Computed values

Task: estimate the r2SCAN meta-GGA result for BiLaO3 [#15].
Answer: largest electro-optic tensor element rij 0.00 pm/V, (n³r)_max 0.00 pm/V and largest electro-optic n³r normalised to the permittivity along the field 0.00 pm/V

Q: What does r2SCAN meta-GGA give for h-InO3Y?
A: The largest electro-optic tensor element rij is 1.28 pm/V, the (n³r)_max is 10.7 pm/V and the largest electro-optic n³r normalised to the permittivity along the field is 0.86 pm/V.

Task: estimate the r2SCAN meta-GGA result for Ba3Ge4O14Sc2 [#5].
Answer: largest electro-optic tensor element rij 2.58 pm/V, (n³r)_max 16.6 pm/V and largest electro-optic n³r normalised to the permittivity along the field 1.45 pm/V

Task: estimate the r2SCAN meta-GGA result for K6O7Ti2 [#14].
Answer: largest electro-optic tensor element rij 0.00 pm/V, (n³r)_max 0.00 pm/V and largest electro-optic n³r normalised to the permittivity along the field 0.00 pm/V

Q: What does r2SCAN and r2SCAN+rVV10 give for AgAlMg2Te4 [#121]?
A: The largest electro-optic tensor element rij is 2.60 pm/V, the (n³r)_max is 38.8 pm/V and the largest electro-optic n³r normalised to the permittivity along the field is 4.81 pm/V.

Q: What does r2SCAN meta-GGA give for AgBaO9P3 [#19]?
A: The largest electro-optic tensor element rij is 0.11 pm/V, the (n³r)_max is 0.50 pm/V and the largest electro-optic n³r normalised to the permittivity along the field is 0.07 pm/V.

Task: estimate the r2SCAN meta-GGA result for Ag2BeGeO4 [#82].
Answer: largest electro-optic tensor element rij 5.28 pm/V, (n³r)_max 48.5 pm/V and largest electro-optic n³r normalised to the permittivity along the field 4.16 pm/V

Q: What does r2SCAN meta-GGA give for MgS [#160]?
A: The largest electro-optic tensor element rij is 0.92 pm/V, the (n³r)_max is 6.74 pm/V and the largest electro-optic n³r normalised to the permittivity along the field is 1.04 pm/V.